DFT results

r²SCAN+U predicts that triclinic calcium cobalt oxide CaCoO3 [P-1] has a shortest Co–O bond length of 1.83 Å and a shortest Ca–O bond length of 2.36 Å.
DFT-r2SCAN predicts that H_{i} in trigonal zirconium nitride Zr6N [P-31m] has a binding energy for single-H insertion of 0.86 eV, a volume occupied by a single inserted H atom of 2.2 Å3 and a Δμ_tot of the cell upon incorporation of a single H atom of 0.00 μB.
DFT-HSE06 gives the (0001) surface plane of trigonal calcium manganese phosphide CaMn2P2 [P-3m1] (top layer half a layer of Ca, then P, from the bulk band edges) (remark: The ionisation energy lies outside the usual range, so it may be wrong) a surface electron affinity of 0.32 eV.
DFT-r2SCAN gives Ba2AuZn3In4 [P-4m2] a per-atom electron population of the occupied In(5s) states of 1.5, an indium 5s band centre (filled states only, Fermi level at zero) of -5.35 eV, a per-atom electron population of the occupied In(5p) states of 2.8 and an indium 5p band centre (filled states only, Fermi level at zero) of -2.26 eV.
DFT-r2SCAN predicts that hexagonal Ni-Cu-In compound Ni2Cu3In [P6/mmm] has a ⟨V_Bader⟩(Ni) of 12.3 Å3, a ⟨V_Bader⟩(Cu) of 12.4 Å3 and a ⟨V_Bader⟩(In) of 17.5 Å3.
DFT-PBEsol gives monoclinic Ca5B3O9F [Cm] (-1.5% uniaxial strain along [010]) a lowest zone-center optical phonon frequency (negative if imaginary) of 32.85 1/cm, a mean electronic dielectric constant ε∞ of 2.994 and an orientationally averaged refractive index in the long-wavelength limit of 1.730.
evGW0@r²SCAN gives orthorhombic ordered Ga0.5Al0.5Sb [Pmn21] a computed E_gap of 1.19 eV.
r²SCAN+U gives orthorhombic barium lanthanum vanadium oxide BaLa2VO5 [Immm] an energy above the convex hull of 24 meV per atom and a crystal density of 6.43 g/cm3.
HSE06+D3 gives SiH3Br [Cmc21] (at 4 GPa) a computed direct gap Eg,dir of 5.796 eV.
DFT-r2SCAN predicts that MgNbB4 [P6/mmm] has a plasma frequency of 5.58 eV, an rms Fermi velocity ⟨v_F²⟩^(1/2) of 5.89 ×10⁵ m/s, a resistivity–mean free path product (ρλ) of 10.2 ×10⁻¹⁶ Ω m², a minimum plasma energy ħω_p of 4.77 eV, a ħω_p (max) of 5.95 eV and a resistivity × MFP along the best axis of 9.02 ×10⁻¹⁶ Ω m².
r²SCAN+rVV10 gives monoclinic palladium tin telluride PdSnTe4 [P2/m] a bulk elastic modulus of 55 GPa.
r²SCAN shifted to the HSE06 gap gives monoclinic europium thulium tantalum oxide Eu2TmTaO6 [C2/m] (remark: 4f levels left out) a computed absorption edge offset above Eg of 0.02 eV, a threshold energy for direct absorption of 10 per micrometer of 2.54 eV, an α at 589 nm (direct transitions only) of 3.6 per μm and a η_max of an ideal 0.5 μm thick solar cell (direct transitions only) of 22.9 %.